At the HSE06 + spin-orbit coupling level, holes in SrSiP2 in I-42d shows a maximum PF/τ at 300 K of 2.8 ×10¹⁰ W/(m K² s), a maximum PF/τ at 600 K of 7.5 ×10¹⁰ W/(m K² s) and a maximum PF/τ at 900 K of 15 ×10¹⁰ W/(m K² s). At the r²SCAN+U level, Zn2NiF6 in C2/m shows an electron DOS effective mass of 19 m_e, an effective density of states in the conduction band at 300 K of 2.1e+21 cm^-3, an energy of the next same-spin conduction band above the lowest conduction band of 0.00 eV, a hole effective mass m_p* of 4.0 m_e, a density of states effective mass of holes of 15 m_e and a N_V (300 K) of 1.4e+21 cm^-3. According to r²SCAN+rVV10, hexagonal ScB2(11-20) on top of orthorhombic AlGaN2(100) [wurtzite (11-20)] (remark: this method failed a lab check: work of separation) has a work of interfacial separation of 2.93 J/m². At the r²SCAN+rVV10 level, SrLa2Se4 in Cmcm shows an energy separation ΔE to the next valence band of 0.12 eV. According to DFT-r2SCAN, UNbB4 in P6/mmm has a N_6d(E_F) of U in states/(eV·U atom) of 0.25, a N_5f(E_F) of U in states/(eV·U atom) of 1.27, a N_4d(E_F) of Nb in states/(eV·Nb atom) of 0.43 and a N_2p(E_F) of B in states/(eV·B atom) of 0.055. According to DFT-r2SCAN, the TiNi/BeTe(001) interface has an interface energy of 0.61 J/m². At the r²SCAN+U level, RbCaUCl6 in P-31c shows a net spin moment of 0.33 μ_B/atom. According to DFT-r2SCAN, Sc3Zr3MnBi2 in P-62m has a N_3d(E_F) of Sc in states/(eV·Sc atom) of 1.10, a N_4d(E_F) of Zr in states/(eV·Zr atom) of 1.18, a N_3d(E_F) of Mn in states/(eV·Mn atom) of 0.41, a N_6s(E_F) of Bi in states/(eV·Bi atom) of 0.008 and a N_6p(E_F) of Bi in states/(eV·Bi atom) of 0.18. According to AMSET without the carriers' screening of phonons (r²SCAN's bands fitted to HSE06's, with spin-orbit coupling), AgCuHgSiTe4 in I-4 (temperature: 600, bands: hse06, carriers: holes, doping: 19) has an AMSET-predicted Seebeck coefficient α at n_h = 10¹⁹ cm⁻³ and T = 600 K of 354 uV/K, a peak thermoelectric power factor (PF) for holes calculated with AMSET at 600 K of 16.8 μW/(cm K²), a maximum p-type power factor along the best axis at 600 K from AMSET of 17.1 μW/(cm K²), a ratio of the maximum p-type power factor along the best axis to the worst-axis power factor at the same carrier concentration (AMSET, 600 K) of 1.1 and a p-type zT_max at 600 K for an assumed κ_lat of 0.64. According to optB88-vdW, NiF3 in Pm-3m (constrained to the TiF3 lattice) has a softest optical mode frequency at q = 0 (negative if unstable) of 103.4 cm-1. At the r²SCAN+rVV10 level, hexagonal Pd2Si(0001) on top of trigonal BaMg2As2(0001) (remark: this method failed a lab check: work of separation) shows a work of interfacial separation of 1.52 J/m². According to r²SCAN+rVV10, Ag3IrI2Cl6 in C2/m has a calculated band gap E_g of 0.00 eV.